| Formula | Space group | Case | Method | Remark | Result |
|---|---|---|---|---|---|
| AgAu₅ | Cm, monoclinic | - | r2SCAN | - | product of resistivity and electron mean free path along the least favourable axis 11.2 ×10⁻¹⁶ Ω m² |
| wurtz-stannite AgCd₂GaS₄ | - | holes | r2SCAN with spin–orbit coupling | - | maximum PF/τ at 300 K 7.9 ×10¹⁰ W/(m K² s); maximum PF/τ at 600 K 19 ×10¹⁰ W/(m K² s); maximum PF/τ at 900 K 26 ×10¹⁰ W/(m K² s) |
| Mg4Pt2PdAu | R-3m | (10-10) surface, 6.5 Å film | r2SCAN+SOC | - | workfunction 3.97 eV |
| SrRu₂GeN | Cmcm, orthorhombic | - | r2SCAN | - | G-modulus 64.1 GPa; Young's modulus (Y) 168 GPa; transverse contraction ratio 0.31; density ρ 7.70 g/cm^3; bulk modulus 146 GPa; universal anisotropy index (5G_V/GR + KV/KR − 6) 0.56 |
| Sc₄Te₄Se | C2/m, monoclinic | - | r2SCAN+rVV10 | - | E_form -1.52 eV per atom |
| Sr₃IrN₃ | P6₃/m, hexagonal | (0001) surface, 5.2 Å thin film | SG4 | doubtful: it includes the strain energy of another functional's geometry | surface formation energy 0.65 J m-2 |
| CrFe₂Ni₉ | P4/mmm, tetragonal | - | r2SCAN | - | average Cr Bader charge 0.82 e; average Fe Bader charge 0.52 e; average Ni Bader charge -0.21 e |
| EuPd2 | Fd-3m | - | r2SCAN | - | N_5d(EF) of Eu in states/(eV·Eu atom) 0.28; N_4f(EF) of Eu in states/(eV·Eu atom) 0.78; N_4d(EF) of Pd in states/(eV·Pd atom) 0.24 |
| Al8SiO14 | Pmc21 | - | r2SCAN | signs depend on the cell's orientation | electronic EO coefficient r33^el 0.05 pm/V; electronic EO coefficient r51^el -0.08 pm/V; electronic EO coefficient r23^el -0.09 pm/V; electronic EO coefficient r42^el -0.09 pm/V; electronic EO coefficient r13^el -0.08 pm/V |
| Al₃AsSb₂ | P-4m2, tetragonal | - | PET-OMAD-S (machine-learned potential) | - | lowest zone-centre optic mode frequency (negative when imaginary) 48.28 cm^-1; κl,avg (300 K) 25.72 W/(m·K); lattice thermal conductivity perpendicular to the c axis at 300 K 28.38 W/(m·K); lattice thermal conductivity parallel to c (300 K) 20.42 W/(m·K); directionally averaged lattice thermal conductivity at 300 K without isotope scattering 26.11 W/(m·K) |
| ZnIn₁.₅Al₀.₅Te₄ | I-4, tetragonal | random alloy | r2SCAN+rVV10 | - | mean In–Te NN distance 2.80 Å; mean Al–Te NN distance 2.64 Å |
| AgZn₂Al₃ | Cmc2₁, orthorhombic | - | r2SCAN | - | volume-normalized absorption cross section of a small nanosphere in water (400–700 nm) 6.6 μm²/μm³; volume-normalized absorption cross section of a small nanosphere in water (700–1350 nm) 2.6 μm²/μm³ |